Computed values

BiSeI (Pnma) was studied in DFT (LDA), where its conventional cell volume equals 366.1 Å³, its number of atoms in the cell equals 12 and its volume per atom equals 30.51 Å³.